{"compound": "VSiTe", "space_group": "No. 129", "method": "r²SCAN+D3(BJ)", "unit cell volume [Å³]": 112.5, "number of formula units Z": 2}
{"compound": "Cs4Mg2Cd2As3P", "space_group": "No. 42", "method": "HSE06 hybrid DFT", "unit cell volume (48 atoms) [Å³]": 1508, "volume per atom [Å³]": 31.42}
{"compound": "rock-salt titanium carbide", "space_group": "No. 225", "method": "GGA-PBE", "unit cell volume (8 atoms) [Å³]": 81.32}
{"compound": "Hf3TiC3N", "space_group": "No. 38", "method": "r2SCAN meta-GGA", "unit cell volume [Å³]": 187.1, "number of atoms in the cell": 16}
{"compound": "BaZnAsH", "space_group": "P3m1", "method": "HSE06 hybrid DFT", "unit cell volume [Å³]": 82.77, "number of atoms in the cell": 4, "volume per atom [Å³]": 20.69}
{"compound": "Pd4Al3Ge", "space_group": "No. 146", "method": "r2SCAN meta-GGA", "unit cell volume (hexagonal axes, Z = 3) [Å³]": 349.9}
{"compound": "ordered Zr0.5Ti0.5Si", "space_group": "No. 31", "method": "GGA-PBEsol", "unit cell volume [Å³]": 127.3, "number of atoms in the cell": 8}
{"compound": "ScBi2RuO6", "space_group": "R3", "method": "GGA-PBE", "unit cell volume (hexagonal axes) [Å³]": 402.5, "number of atoms in the cell": 30}
{"compound": "ScSI", "space_group": "No. 59", "method": "HSE06+D3", "unit cell volume [Å³]": 166.8, "number of atoms in the cell": 6}
{"compound": "WTi5N3", "space_group": "No. 156", "method": "HSE06 hybrid DFT", "unit cell volume [Å³]": 109.6, "number of atoms in the cell": 9}
{"compound": "Y4Te3Se3S", "space_group": "No. 5", "method": "TM", "unit cell volume [Å³]": 631.8, "number of atoms in the cell": 22}
{"compound": "Y3Au4Al2", "space_group": "No. 38", "method": "r2SCAN meta-GGA", "unit cell volume [Å³]": 377.6, "number of formula units Z": 2}
{"compound": "Ga4Se3S", "space_group": "No. 156", "method": "PBE+D3(BJ)", "unit cell volume [Å³]": 189.0, "number of formula units Z": 1}
{"compound": "In2ScGaAl2N6", "space_group": "No. 8", "method": "GGA-PBEsol", "unit cell volume (Z = 2) [Å³]": 309.8}
{"compound": "Pb4SnSeTe4", "space_group": "I4/mmm", "method": "SevenNet-l3i5 (machine-learned potential)", "unit cell volume [Å³]": 680.3, "number of formula units Z": 2, "volume per atom [Å³]": 34.02}
{"compound": "Cs8CoAu8I16Br7", "space_group": "No. 1", "method": "r²SCAN+rVV10", "unit cell volume [Å³]": 1540, "number of formula units Z": 1, "volume per atom [Å³]": 38.49}